We ran DFT (r2SCAN) on Cr2Mo3O12 in R-3 and found that its conventional cell volume (hexagonal axes, 102 atoms) is 1699 Å³.
We ran r2SCAN+D3(BJ) on Sc2CI2 in P-3m1 and found that its conventional cell volume is 115.7 Å³, its number of formula units Z is 1 and its volume per atom is 23.14 Å³.
When orthorhombic TiV2HfO8 in Cmm2 is calculated with DFT-PBE, the conventional cell volume is 264.5 Å³ and the number of formula units Z is 2.
When orthorhombic As2S3 in Pnma is calculated with r2SCAN+D3(BJ), the conventional cell volume is 437.7 Å³ and the number of atoms in the cell is 20.